compound, symmetry, case, method, remark, result
CsNaRu2O8, "C2/m, No. 12", -, HSE06, -, calculated E_gap 1.6 eV
LiAgSb2Se4, "P2/m, No. 10", -, r²SCAN shifted to the HSE06 gap, -, refractive index at 589 nm nearly normal to the bc plane 5.12; refractive index for 589 nm light polarised parallel to the b-axis 6.09; refractive index n for 589 nm light polarised at 10° to the c axis 6.26
Ag2CuIn, "I4/mmm, No. 139", -, r²SCAN+rVV10, -, electronic DOS in a window of about ±0.2 eV centered on the Fermi energy 0.287 states/eV per atom
V6O7F5, "P1, No. 1", -, r²SCAN+U, -, distance to the convex hull 34 meV per atom; ρ 4.38 g/cm³
SrCuScS3, Cmcm, "interstitial H, in the growth that favours it most", r²SCAN with HSE06 band edges, -, formation energy at the VBM for charge state +1 0.76 eV; formation energy at the VBM for charge state -1 3.79 eV
Sc8V7O28(NO4), "I-42m, No. 121", (110) surface, r2SCAN, -, surface energy per unit area 0.5 J m-2
MoMn2GaN, "P4/mmm, No. 123", -, r2SCAN, -, maximum spin moment within an atomic sphere 2.93 μ_B; ΔE (lowest non-altermagnetic order minus lowest altermagnetic order) -31 meV per magnetic atom
Mn2HfSe6, "C2/m, No. 12", -, r²SCAN+rVV10, -, E_form -0.9 eV per atom
face-centered cubic Pt(100) on top of cubic CsPbCl3(100), -, -, r²SCAN+rVV10, -, minimum interfacial distance 2.40 Å; dipole-induced potential shift at the interface 0.984 eV
NiTe, -, "2D sheet, two layers, parallel, Te over Ni", vdW-DF2, -, electronic DOS in a window of about ±0.2 eV centered on the Fermi energy 0.990 states/eV per atom; adhesion energy between the two layers 0.393 J m-2
WSiO4, "I41md, No. 109", -, MACE-MPA-0 (machine-learned potential), -, lowest zone-center optical phonon frequency (negative if imaginary) 81.64 1/cm
NbMo6 (10-10), "R-3m, No. 166", -, r2SCAN, -, surface energy per unit area 3.1 J m-2
V4O9, "C2/m, No. 12", -, r²SCAN+U, -, elastic tensor component C46 -1.0 GPa
La2SnO5, "C2/c, No. 15", -, r²SCAN+rVV10, -, V/N 17 Å^3/atom
scheelite-type ZrSiO4, -, silicon vacancy, r²SCAN with HSE06 band edges, further charges may be stable, 300 K emission peak width (FWHM) for capture of a CBM electron by the -1 charge state 0.79 eV
LiPaVS4, "Imma, No. 74", -, r2SCAN, -, distance to the convex hull 0.0 meV per atom; crystal binding energy relative to isolated atoms 5.13 eV per atom; ρ 4.64 g/cm³; formation energy with SOC -1.649 eV per atom
Ca4Bi2O, I4/mmm, O vacancy, r²SCAN+rVV10 with HSE06 band edges, further charges may be stable, zero-phonon line energy E_ZPL for capture of a hole by the defect with charge 0 0.79 eV; lattice relaxation energy for hole capture by the 0 charge state 0.25 eV; average phonon energy for hole capture in charge state 0 30 meV; lower limit of the Huang-Rhys parameter for hole capture at q = 0 8.3; classical barrier ΔE_b for non-radiative hole capture in the 0 charge state 0.29 eV; PL peak position for radiative hole capture by the 0 charge state 0.54 eV
HgGa4As4S, "R3m, No. 160", -, r2SCAN, -, high-frequency dielectric constant 11.2; ε_0 − ε_∞ 3.83; refractive index 3.35; n_max − n_min 0.028; reflectance R (hν < E_g) 0.292; α_e 43.0 Å³ per formula unit
Pd7AlP2Te2, I4/mmm, -, r2SCAN, -, "color coordinate L* 87; a* value -3; CIELAB b* (+ yellow, − blue) 5; metric chroma C*_ab 5"
ordered Ag2Te0.5Se2.5 (110), "I4/m, No. 87", "AgSe-terminated, with Se beneath", r2SCAN, -, mean of the two principal surface stresses (tension positive) 0.4 N/m
V2O3, "P21/c, No. 14", -, r²SCAN+U, -, "V 3d PDOS per atom integrated over occupied states 3.1; vanadium 3d band centre (filled states only, valence band top at zero) -2.62 eV; O 2p PDOS per atom integrated over occupied states 5.0; oxygen 2p band centre (filled states only, valence band top at zero) -4.77 eV"
VP2H8Br6, I4/m, -, r²SCAN+rVV10, -, distance to the convex hull 0.0 meV per atom; crystal binding energy relative to isolated atoms 2.79 eV per atom; ρ 3.36 g/cm³
Pd2Al13, "I4/m, No. 87", -, "r²SCAN, for the best-conducting or the mean polarisation", -, lowest plasmon energy (best-conducting or mean polarization) 16.08 eV
α-GaN, -, pair made of sulfur at the nitrogen position and a nitrogen interstitial, HSE06, S_N–N_i(+4) has rearranged away from the named sites; S_N–N_i(+4) may not be converged, "binding energy E_b (E_F at the VBM, positive = bound) -2.13 eV"